[r2SCAN+rVV10] Bi2OF4 in Cmcm: volume of the unit cell = 410.8 Å³, number of atoms in the cell = 28
[DFT (PBEsol)] monoclinic Na6LiAgS4 in C2/m: unit cell volume (Z = 2) = 546.6 Å³
[WC] orthorhombic AlB2N3 in Imm2: unit cell volume = 87.01 Å³, number of atoms in the cell = 12
[SCAN] orthorhombic GaBAsSb in Pmm2: volume of the conventional unit cell = 81.36 Å³, number of formula units Z = 1, volume per atom = 20.34 Å³